First-principles data

## ZnHfN2 in Pna21
r²SCAN results
mass density: 8.44 g/cm^3
energy relative to competing phases: 56 meV per atom
cohesive energy (E_coh): 5.47 eV atom⁻¹

## tetragonal BaLaMn2O5 in P4/nmm, tetragonal
r²SCAN+U results
mass density: 6.20 g/cm^3
energy relative to competing phases: -33 meV per atom
N(EF): 0.06 per eV per atom